Simulation summary

Li₃MoO₄ [#59] / r²SCAN+U shifted to the HSE06 gap / refractive index for 589 nm light polarised parallel to the a-axis 2.14 / refractive index at 589 nm for light polarized along b 1.76 / index of refraction for c-polarized light (589 nm) 2.05
TcCl₂F₂ [#71] / r²SCAN+rVV10 shifted to the HSE06 gap / refractive index for 589 nm light polarised parallel to the a-axis 2.55 / refractive index at 589 nm for light polarized along b 2.14 / index of refraction for c-polarized light (589 nm) 1.97
La2(CN2)NI [Cmmm] / r²SCAN shifted to the HSE06 gap / refractive index for 589 nm light polarised parallel to the a-axis 2.34 / refractive index at 589 nm for light polarized along b 2.46 / index of refraction for c-polarized light (589 nm) 2.32
Rb2TcOCl5 [I4mm] / r²SCAN+rVV10 shifted to the HSE06 gap / n_⊥c (λ = 589 nm) 1.90 / index of refraction for c-polarized light (589 nm) 2.00
Na₂MnCl₄ [#55] / r²SCAN+U shifted to the HSE06 gap / refractive index for 589 nm light polarised parallel to the a-axis 1.70 / refractive index at 589 nm for light polarized along b 1.71 / index of refraction for c-polarized light (589 nm) 1.71
K₂InI₃ [#71] / r²SCAN+rVV10 shifted to the HSE06 gap / refractive index for 589 nm light polarised parallel to the a-axis 2.07 / refractive index at 589 nm for light polarized along b 2.24 / index of refraction for c-polarized light (589 nm) 2.07
Mn₅SnBr₁₂ [#12] / r²SCAN+U+rVV10 shifted to the HSE06 gap / RI (λ = 589 nm, ⊥ ab plane) 2.05 / refractive index at 589 nm for light polarized along b 2.13 / refractive index for 589 nm light polarised parallel to the a-axis 2.13
FePaSi2O8 [I-4m2] / r²SCAN+U shifted to the HSE06 gap / n_⊥c (λ = 589 nm) 2.07 / index of refraction for c-polarized light (589 nm) 2.12
ScNbPd₂Sn₂ [#31] / r²SCAN shifted to the HSE06 gap / refractive index for 589 nm light polarised parallel to the a-axis 5.69 / refractive index at 589 nm for light polarized along b 4.66 / index of refraction for c-polarized light (589 nm) 4.76
RbPbBiO₃ [#11] / r²SCAN shifted to the HSE06 gap / refractive index at 589 nm in a direction 14° from the a axis 2.20 / n (λ = 589 nm, E at 19° to c) 2.28 / refractive index at 589 nm for light polarized along b 2.34
KLiPaS3 [Cmcm] / r²SCAN shifted to the HSE06 gap / refractive index for 589 nm light polarised parallel to the a-axis 2.26 / refractive index at 589 nm for light polarized along b 2.05 / index of refraction for c-polarized light (589 nm) 2.19
KFe(SO4)2 [C2/m] / r²SCAN+U shifted to the HSE06 gap / n (λ = 589 nm, E at 8° to c) 1.71 / n (λ = 589 nm, E at 6° to b) 1.72 / index of refraction at 589 nm approximately perpendicular to the bc-plane 1.73
beta-FeSO₄ / r²SCAN+U shifted to the HSE06 gap / refractive index for 589 nm light polarised parallel to the a-axis 1.71 / refractive index at 589 nm for light polarized along b 1.72 / index of refraction for c-polarized light (589 nm) 1.72
CsPbBrCl₂ [#127] / r²SCAN+rVV10 shifted to the HSE06 gap / n_⊥c (λ = 589 nm) 1.99 / index of refraction for c-polarized light (589 nm) 2.25
GeTe₂ [#43] / r²SCAN+rVV10 shifted to the HSE06 gap / refractive index for 589 nm light polarised parallel to the a-axis 3.94 / refractive index at 589 nm for light polarized along b 3.93 / index of refraction for c-polarized light (589 nm) 3.64
SrTb₂Fe₂O₇ [#136] / r²SCAN+U shifted to the HSE06 gap / n_⊥c (λ = 589 nm) 2.17 / index of refraction for c-polarized light (589 nm) 2.16